Simulation summary

| formula | space group | functional | result |
|---|---|---|---|
| trigonal MoCoP₂ | P3̄m1 | MACE-MPA-0 (machine-learned potential) | volume of the unit cell 51.65 Å³; number of atoms in the cell 4 |
| hexagonal CaIn₂P₂ | P6₃/mmc | r2SCAN+rVV10 | volume of the unit cell (Z = 2) 245.1 Å³; volume per atom 24.51 Å³ |
| GaAl3As4 | Amm2 | GGA-PBE | volume of the unit cell (16 atoms) 380.2 Å³ |
| triclinic C₁₄H₁₂CaN₂O₁₀ | P1̄ | r2SCAN+rVV10 | volume of the unit cell (78 atoms) 825.2 Å³ |
| monoclinic NbRh | P2/m | MACE-MPA-0 (machine-learned potential) | volume of the unit cell (Z = 3) 96.37 Å³ |
| SbTeI | P21/c | optB88-vdW | volume of the unit cell (12 atoms) 464.7 Å³; volume per atom 38.72 Å³ |
| orthorhombic TaW₂ | Fmmm | EAM (force field) | volume of the unit cell (12 atoms) 197.4 Å³ |
| AgBi3 | Pm | r2SCAN+rVV10 | volume of the unit cell (80 atoms) 2470 Å³ |
| rhombohedral Fe₃TiO₆ | R3 | r2SCAN+rVV10 | volume of the unit cell (hexagonal axes) 301.8 Å³; number of formula units Z 3 |
| PbSnSSe | R3m | GGA-PBEsol | volume of the unit cell (hexagonal axes) 309.7 Å³; number of formula units Z 3; volume per atom 25.81 Å³ |
| rhombohedral La₂Mg₁₇ | R3̄m | r²SCAN | volume of the unit cell (hexagonal axes) 1411 Å³; number of formula units Z 3; volume per atom 24.75 Å³ |
| tetragonal Ni₂VSi₃ | P4̄m2 | GGA-PBEsol | volume of the unit cell (6 atoms) 78.83 Å³ |
| SrPd2Al3 | P6/mmm | SG4 | volume of the unit cell 111.2 Å³; number of formula units Z 1; volume per atom 18.53 Å³ |
| K2CAs2 | C2/m | r²SCAN | volume of the unit cell 313.8 Å³; number of formula units Z 2; volume per atom 31.38 Å³ |
| tetragonal InBi₂Te | P4/mmm | r2SCAN+rVV10 | volume of the unit cell 127.9 Å³; number of formula units Z 1 |
| orthorhombic RuGa₂ | Fddd | vdW-DF3-opt2 | volume of the unit cell 340.8 Å³; number of atoms in the cell 24; volume per atom 14.20 Å³ |
| cubic Rh₃BiH | Pm3̄m | r²SCAN | volume of the unit cell 66.00 Å³; number of formula units Z 1 |
| tetragonal Ni₂MoO₆ | P4₂/mnm | r2SCAN+U | volume of the unit cell 180.0 Å³; number of atoms in the cell 18 |
| hexagonal SrGa₂P₂ | P6₃/mmc | r²SCAN | volume of the unit cell (10 atoms) 223.6 Å³ |
| orthorhombic Ni₃BiS | Pmma | r2SCAN+rVV10 | volume of the unit cell 146.7 Å³; number of formula units Z 2 |
| orthorhombic Li₃Si | Immm | MACE-MPA-0 (machine-learned potential) | volume of the unit cell 119.2 Å³; number of atoms in the cell 8; volume per atom 14.90 Å³ |
| cubic Li₂Ba | Fd3̄m | r²SCAN | volume of the unit cell 854.9 Å³; number of formula units Z 8 |
| tetragonal SiGe | I4̄m2 | r²SCAN | volume of the unit cell 67.70 Å³; number of formula units Z 2 |
| hexagonal AsSBr | P6₃mc | vdW-DF-C09 | volume of the unit cell (Z = 2) 143.6 Å³ |